Crystal & Space group & Method & Result \\
\hline
NbMo3 & Fm-3m & DFT (r2SCAN) & compression modulus 249 GPa \\
2H-MoTe2 & P63/mmc & HSE06 + SOC & undoped Seebeck coefficient at 600 K in the density-of-states scattering model -309 μV/K; undoped Seebeck coefficient at 900 K in the density-of-states scattering model -174 μV/K \\
CaAg2InCl8 & P2/m, No. 10 & r²SCAN+rVV10 & electron effective mass m_n* (density of states) 9.5 m₀; effective density of states at the conduction band edge at 300 K 7.3e+20 cm^-3; spacing of the two lowest conduction bands in the spin channel of the CBM 2.34 eV; hole effective mass 4.9 m₀; density-of-states mass m_d* for holes 9.7 m₀; effective valence band density of states (300 K) 7.6e+20 cm^-3 \\
CsHgScBr6 & P312, No. 149 & r²SCAN+rVV10 & mean net atomic charge of Cs from Bader analysis 0.88 e; mean net atomic charge of Hg from Bader analysis 0.80 e; mean net atomic charge of Sc from Bader analysis 1.94 e; mean net atomic charge of Br from Bader analysis -0.60 e \\
Ni3Pt & Pmmn & DFT (r2SCAN) & Ni 3d partial density of states at the Fermi level per eV per Ni atom 1.29; Pt 5d partial density of states at the Fermi level per eV per Pt atom 0.49 \\
GeS2 & P4_2/nmc, No. 137 & r²SCAN+D4 & interlayer slip barrier per unit area 3.83 meV/Å²; interlayer sliding barrier (at the harder gap if there are two) 3.83 meV/Å² \\
GaAl3P3Sb & Amm2, No. 38 & MACE-MPA-0 (machine-learned potential) & formation energy per atom -0.4 eV/atom \\
ZrFeNi6 & P4/mmm, No. 123 & MACE-MPA-0 (machine-learned potential) & elastic constant C44 112.3 GPa; Poisson's ratio (Hill) 0.308; polycrystalline longitudinal sound velocity 6.011 km s⁻¹; transverse sound velocity v_t of the polycrystalline aggregate 3.169 km s⁻¹; Debye temperature from elastic wave velocities 456.9 K \\